DFT results

| compound | space group | case | method | remark | result | experimental value |
|---|---|---|---|---|---|---|
| HfTi3Zn8 | P3m1 | - | DFT (r2SCAN) | - | E_hull 0.0 meV per atom; atomisation energy per atom 2.98 eV per atom; D(EF) 0.47 per eV per atom; band value of the electronic specific heat coefficient 13.4 mJ/(mol K²); theoretical density 7.74 g/cc; DFT+SOC formation energy -0.294 eV per atom | - |
| Rh2MoWO10 | Pmm2 | - | PBEsol+DMFT | - | electronic specific heat coefficient 13.02 mJ/(mol K²) | - |
| TiPd2 | C2/m | - | PBEsol+DMFT | - | electronic specific heat coefficient 3.951 mJ/(mol K²) | - |
| L12 PtNi3 | Pm-3m | (111) slab, thickness t = 6.2 Å | PBEsol+DMFT | - | electronic specific heat coefficient 113.48 mJ/(mol K²) | - |
| Li4Ca3O5 | R-3m | - | r2SCAN, harmonic | - | ratio of the frequencies just above and just below the lowest phonon gap in r2SCAN (1 for a gapless spectrum) 1; phonon zero-point energy computed with the r2SCAN functional 66.7 meV per atom; r²SCAN-calculated S_vib at 298 K 196 J/(mol K); harmonic vibrational heat capacity per unit volume at 298 K calculated with r2SCAN 2.92 MJ/(m³·K) | - |
| CeN | Fm-3m | - | DFT (r2SCAN) | - | E_hull 0.0 meV per atom; atomisation energy per atom 6.08 eV per atom; D(EF) 0.88 per eV per atom; band value of the electronic specific heat coefficient 4.16 mJ/(mol K²); theoretical density 7.81 g/cc | cohesive energy = 293 kcal/mol (six-coordinate structure), Sommerfeld coefficient = 8.3 mJ/(mol K²) (quoted value), density = 8.09 g/cm³ (cubic, theoretical density) |
| TcCl4 | Pbca | - | r2SCAN+rVV10 | - | molar heat capacity at constant volume at 50 K 35.5 J/(mol K); molar heat capacity at constant volume at 100 K 71.0 J/(mol K); molar heat capacity at constant volume at 200 K 103.0 J/(mol K); molar heat capacity at constant volume at 298 K 113.5 J/(mol K); molar heat capacity at constant volume at 600 K 122.0 J/(mol K); molar heat capacity at constant volume at 1000 K 123.5 J/(mol K) | - |
| Hf2Rh3Al | P-3m1 | - | DFT (r2SCAN) | - | E_hull 52 meV per atom; atomisation energy per atom 6.43 eV per atom; D(EF) 0.53 per eV per atom; band value of the electronic specific heat coefficient 7.50 mJ/(mol K²); theoretical density 11.96 g/cc; DFT+SOC formation energy -0.997 eV per atom | - |
| NiRhB | Fdd2 | - | DFT (r2SCAN) | - | E_hull 59 meV per atom; atomisation energy per atom 5.68 eV per atom; D(EF) 0.51 per eV per atom; band value of the electronic specific heat coefficient 3.60 mJ/(mol K²); theoretical density 8.84 g/cc | - |
| V4NiGa | Cmmm | (100) surface, 7.8 Å film | PBEsol+DMFT | - | electronic specific heat coefficient 21.558 mJ/(mol K²) | - |
| Er2Pt | Pnma | - | DFT (r2SCAN) | 4f levels left out | E_hull 0.0 meV per atom; D(EF) 0.83 per eV per atom; band value of the electronic specific heat coefficient 5.91 mJ/(mol K²); theoretical density 12.25 g/cc; DFT+SOC formation energy -1.078 eV per atom | - |
| La2Pd3Ga4Al | P-4m2 | - | DFT (r2SCAN) | - | E_hull 47 meV per atom; atomisation energy per atom 4.33 eV per atom; D(EF) 0.53 per eV per atom; band value of the electronic specific heat coefficient 12.6 mJ/(mol K²); theoretical density 7.58 g/cc | - |